Simulation summary

formula & space group & case & method & remark & result \\
\hline
monoclinic BaCa$_4$Si$_2$N$_6$ & C2/c, #15 & - & r2SCAN+U ΔSCF, scaled to measurement & - & estimated energy of Ce³⁺'s lowest 4f-5d absorption 1.79 eV \\
P-62m CaAgAs(0001) on Pbcn MgTe2O5(010) & - & - & r2SCAN+rVV10 with HSE06 band edges & - & valence offset (film less substrate) 2.90 eV \\
gasparite-(La) (lanthanum orthoarsenate) & - & (010) surface & r2SCAN & - & surface energy 0.63 J/m² \\
tetragonal cadmium silicon diphosphide (CdSiP$_2$) & I-42d, #122 & (102) surface & r2SCAN+rVV10 & - & surface energy 0.97 J/m² \\
SrY2Si3O10 & P-1 & electrons & HSE06+SOC & - & Seebeck coefficient at 600 K (doping 1e+18 per cm³) -489 μV/K; Seebeck coefficient at 600 K (doping 1e+19 per cm³) -294 μV/K; Seebeck coefficient at 600 K (doping 1e+20 per cm³) -121 μV/K \\
rhombohedral RbYO$_2$ & R-3m, #166 & Cr incorporated on the Y sublattice & HSE06 & - & transition level above valence band (+3/+2) 0.29 eV; transition level below conduction band (+3/+2) 4.88 eV; transition level above valence band (+2/+1) 1.02 eV; transition level below conduction band (+2/+1) 4.14 eV; transition level above valence band (+1/0) 1.47 eV; transition level below conduction band (+1/0) 3.69 eV \\
orthorhombic Ca$_3$Ni$_2$O$_7$ & Cmc2$_1$, #36 & - & r2SCAN+U & - & log moment slope with log volume 7.28; hydrostatic bulk modulus 123 GPa \\
MgNiGe2O6 & C2/c & - & r2SCAN+U & - & mean Bader charge (Mg) 1.77 e; mean Bader charge (Ni) 1.38 e; mean Bader charge (Ge) 2.45 e; mean Bader charge (O) -1.34 e \\
monoclinic IrAl$_4$ & C2/m, #12 & - & r2SCAN & - & density 6.07 g/cm³; energy above competing phases 65 meV/atom; cohesive energy 4.83 eV/atom; states at Fermi level 0.21 per eV per atom \\
trigonal Mn$_2$Pd$_3$S$_6$ & P-3m1, #164 & - & r2SCAN & - & calculated least direct gap 0.76 eV; calculated band gap with spin-orbit coupling 0.62 eV \\
hexagonal WSi2 & P6222 & +1.6% uniaxial strain along [11-20] & PBEsol & - & lowest optical phonon at the zone centre (negative if imaginary) 151.6 cm⁻¹ \\
orthorhombic CaPdIn$_2$ & Cmcm, #63 & - & r2SCAN & metallic, and in good metals electrons carry most of the heat & electronic thermal conductivity by Wiedemann Franz at 300 K 46 W/(m K); bulk over shear modulus 2.26; longitudinal sound speed 3.93 km/s; transverse sound speed 2.07 km/s; mean sound speed 2.32 km/s; Debye temperature 244 K; minimum lattice thermal conductivity 0.56 W/(m K) \\
orthorhombic silver(I) hydrosulfide (AgSH) & Aem2, #39 & - & HSE06 & - & calculated band gap 2.39 eV \\
Ba$_2$Bi$_2$O$_5$(100) with an AlN(10-10) overlayer & - & - & r2SCAN+rVV10 & - & work of separation 1.38 J/m²; shortest distance across 1.78 Å; interface dipole 1.39 eV \\
monoclinic scandium sesquitelluride (Sc$_2$Te$_3$) & P2$_1$/m, #11 & at 300 K & r2SCAN+rVV10 & - & lattice thermal conductivity 3.4 W/(m K); isotopically pure lattice thermal conductivity 3.4 W/(m K); lattice thermal conductivity in 100 nm grains 2.1 W/(m K); lattice thermal diffusivity 2.5 mm²/s; isochoric heat capacity 1.33 MJ/(m³ K); heat capacity weighted anharmonic linewidth percent of frequency 1.6 \\
tetragonal La$_2$CrRu$_3$P$_4$ & P-4m2, #115 & - & LDA & doubtful & density of states within about 0.2 eV of the Fermi level 0.708 states/eV per atom \\
orthorhombic RuIrO$_4$ & Cmmm, #65 & - & r2SCAN & - & rms displacement at 298 K (Ru, a) 0.045 Å; rms displacement at 298 K (Ru, b) 0.052 Å; rms displacement at 298 K (Ru, c) 0.042 Å; rms displacement at 298 K (Ir, a) 0.046 Å; rms displacement at 298 K (Ir, b) 0.047 Å; rms displacement at 298 K (Ir, c) 0.039 Å \\
orthorhombic ScZn$_2$Ga & Cmcm, #63 & - & r2SCAN & - & electrons per atom (filled shells, Ga 4p) 3.3; band centre from the Fermi level (filled shells, Ga 4p) -2.96 eV \\
orthorhombic Ag$_2$ZnO$_2$ & Ibam, #72 & - & r2SCAN & - & lowest optical phonon at the zone centre (negative if imaginary) 53.30 cm⁻¹ \\
monoclinic ZrWTiN$_2$ & Cc, #9 & - & PBEsol & - & volume 11.9 Å³ per atom \\
monoclinic ScAm$_2$TaO$_6$ & P2$_1$/c, #14 & - & r2SCAN shifted to the HSE06 gap & - & calculated onset above band gap 0.10 eV; onset of direct absorption at 10 per μm 1.59 eV; direct absorption at 589 nm 32 per μm; efficiency of an ideal solar cell 0.5 μm thick by direct absorption 30.3 % \\
triclinic CaAg$_2$VO$_4$ & P-1, #2 & - & r2SCAN+U & - & formation energy -1.99 eV per atom \\
monoclinic Ag$_2$SnTe$_2$ & Pm, #6 & - & r2SCAN+rVV10 & - & mean electron effective mass 0.27 electron masses \\
LaSc2Ag2Sn2 & R-3m & - & r2SCAN & - & elastic constant (C11) 139 GPa; elastic constant (C12) 44.7 GPa; elastic constant (C13) 35.0 GPa; elastic constant (C33) 109 GPa; elastic constant (C44) 40.0 GPa; elastic constant (C14) 18.1 GPa \\
NaRhZrO4 & Imma & Er on Na's site & r2SCAN with HSE06 band edges & further charges may be stable; 4f levels left out & transition level above valence band (+2/0) 1.48 eV; transition level below conduction band (+2/0) 1.60 eV \\
defect chalcopyrite mercury gallium telluride & - & at 300 K & r2SCAN+rVV10 & - & lattice thermal conductivity within one 100 nm grain (a) 1.1 W/(m K); lattice thermal conductivity within one 100 nm grain (b) 1.1 W/(m K); lattice thermal conductivity within one 100 nm grain (c) 1.0 W/(m K) \\
tetragonal HoOs$_2$Si$_2$ & I4/mmm, #139 & - & r2SCAN & - & plasma frequency 4.84 eV; rms Fermi velocity 5.42 ×10⁵ m/s; resistivity times mean free path 11.9 ×10⁻¹⁶ Ω m²; lowest plasma frequency 4.44 eV; highest plasma frequency 5.57 eV; resistivity times mean free path along best axis 9.21 ×10⁻¹⁶ Ω m² \\
La2Pt3CuSi4 & P-4m2 & - & r2SCAN & - & interband ε2 (0.5 eV) 49; interband ε2 (0.75 eV) 34; interband ε2 (1 eV) 26; interband ε2 (1.25 eV) 21; interband ε2 (1.5 eV) 15; interband ε2 (2 eV) 12 \\
cubic La$_6$Sn$_2$ON & Fm-3m, #225 & - & r2SCAN+rVV10 & - & plasma frequency 4.17 eV; rms Fermi velocity 4.84 ×10⁵ m/s; resistivity times mean free path 14.1 ×10⁻¹⁶ Ω m² \\
monoclinic La$_2$RhCu$_2$ & C2/m, #12 & - & r2SCAN & - & formation energy -0.39 eV per atom \\
Tl2MoO4 & C2 & - & r2SCAN & signs depend on the cell's orientation & electrons' part of the Pockels coefficient (r61) -0.86 pm/V; electrons' part of the Pockels coefficient (r22) 0.42 pm/V; electrons' part of the Pockels coefficient (r32) 0.46 pm/V; electrons' part of the Pockels coefficient (r43) 0.46 pm/V; electrons' part of the Pockels coefficient (r12) -0.81 pm/V; electrons' part of the Pockels coefficient (r63) -0.09 pm/V \\
cubic LaPdBi & F-43m, #216 & H interstitial, in the growth that favours it most & r2SCAN+rVV10 with HSE06 band edges & further charges may be stable & formation energy with Fermi level at valence band top (charge +1) 1.30 eV; formation energy with Fermi level at valence band top (charge -1) 1.46 eV \\